DFT results

formula & space group & functional & remark & result \\
\hline
TiSe$_2$ & R3m & vdW-DF2 & - & unit cell volume (hexagonal axes) 227.7 Å³; number of formula units Z 3; volume per atom 25.30 Å³ \\
Ge3Si3N8 & R-3m & DFT-PBE & - & volume of the conventional unit cell (hexagonal axes) 390.5 Å³; number of formula units Z 3 \\
MgTi3N4 & Cmmm & DFT-r2SCAN & - & volume of the conventional unit cell 152.6 Å³; number of atoms in the cell 16; volume per atom 9.540 Å³ \\
AgSbSeS$_2$ & Cm & DFT-r2SCAN & - & unit cell volume (Z = 4) 512.1 Å³; volume per atom 25.61 Å³ \\
rutile VO$_2$ & P4$_2$/mnm & SevenNet-l3i5 (machine-learned potential) & doubtful: it relaxed to a cell whose proportions differ from the given one's by over 8% & volume of the unit cell (6 atoms) 61.86 Å³; volume per atom 10.31 Å³ \\
CrTi$_5$N$_6$ & C2/m & DFT-PBEsol & not the ground state & cell volume (24 atoms) 219.4 Å³; volume per atom 9.142 Å³ \\
Pt4GeSi3 & Pm & RPBE & - & cell volume V 129.1 Å³; number of formula units Z 1 \\
HfSn2Te6 & P-3m1 & HSE06+D3(BJ) & - & unit cell volume (9 atoms) 265.4 Å³; volume per atom 29.48 Å³ \\
CuB₂C₈N₈ & C2/m & r²SCAN+rVV10 & - & unit-cell volume 558.6 Å³; number of formula units Z 2 \\
BaSb$_2$P & C2/m & r²SCAN+rVV10 & - & cell volume V 505.9 Å³; number of formula units Z 4 \\
TaLaBa$_2$O$_6$ & Amm2 & MACE-MPA-0 (machine-learned potential) & - & cell volume V (Z = 2) 369.0 Å³ \\
Pd$_2$RbCs$_3$H$_4$ & Amm2 & PET-MAD-S 1.6+D3(BJ) (machine-learned potential) & - & cell volume V 497.9 Å³; number of formula units Z 2 \\
Sr2CdBiSb & Cmc21 & DFT-HSE06 & - & volume of the unit cell 694.0 Å³; number of formula units Z 4 \\
SC16 GaAs & Pa-3 & r²SCAN+D3(BJ)-ATM & - & cell volume V (16 atoms) 332.6 Å³ \\
BaZn2Ge2 & I4/mmm & DFT-r2SCAN & - & unit cell volume 216.1 Å³; number of atoms in the cell 10; volume per atom 21.61 Å³ \\
MgHg2 & I4/mmm & DFT-r2SCAN & - & volume of the conventional unit cell 130.1 Å³; number of formula units Z 2; volume per atom 21.69 Å³ \\
SnSiS$_4$ & C2 & SevenNet-l3i5 (machine-learned potential) & - & unit cell volume 697.2 Å³; number of formula units Z 4; volume per atom 29.05 Å³ \\
Rb2KAt3 & P-3m1 & r²SCAN+SOC & - & conventional cell volume (6 atoms) 315.6 Å³; volume per atom 52.59 Å³ \\
Al$_2$AsSb & R3m & DFT-PBE & - & unit cell volume (hexagonal axes) 320.8 Å³; number of formula units Z 3 \\
NbInSn & P4/nmm & DFT-r2SCAN & - & unit cell volume 131.9 Å³; number of formula units Z 2 \\
stannite HgCu$_2$SiTe$_4$ & I$\bar{4}$2m & DFT-r2SCAN & - & unit cell volume 448.1 Å³; number of formula units Z 2; volume per atom 28.01 Å³ \\
Sn$_3$SeTe$_2$ & P$\bar{3}$m1 & DFT-PBEsol & - & unit cell volume 176.0 Å³; number of atoms in the cell 6; volume per atom 29.34 Å³ \\
Y$_3$PSe$_2$ & P$\bar{3}$m1 & vdW-DF3-opt2 & - & unit-cell volume (Z = 1) 138.8 Å³ \\
NaSc4Se5 & R-3m & r²SCAN+rVV10 & - & volume of the unit cell (hexagonal axes, Z = 3) 631.5 Å³ \\
C$_3$HSe & P$\bar{1}$ & r²SCAN+D4 & - & cell volume V 133.8 Å³; number of formula units Z 2 \\
SiC & P-4m2 & DFT (LDA) & - & unit cell volume 83.36 Å³; number of atoms in the cell 8; volume per atom 10.42 Å³ \\
AlTe & C2/m & DFT (LDA) & - & unit cell volume (Z = 12) 709.0 Å³ \\
alpha-AlF$_3$ & R$\bar{3}$c & PET-OMAD-S (machine-learned potential) & - & conventional cell volume (hexagonal axes) 268.5 Å³; number of formula units Z 6 \\
RhBaAs & P2$_1$3 & DFT-r2SCAN & - & cell volume (12 atoms) 299.4 Å³ \\
Na2MnGe2Se6 & I4/mcm & r²SCANh & - & unit cell volume (44 atoms) 1215 Å³ \\
tetragonal TiPbO$_3$ & P4mm & r²SCAN+SOC & - & unit-cell volume 66.46 Å³; number of formula units Z 1; volume per atom 13.29 Å³ \\
LiH & Fm-3m & RPBE & - & volume of the conventional unit cell (8 atoms) 67.28 Å³ \\